DFT (r2SCAN) predicts that SrPbO3 in Pm-3m has a cell volume (5 atoms) of 76.09 Å³ and a volume per atom of 15.22 Å³.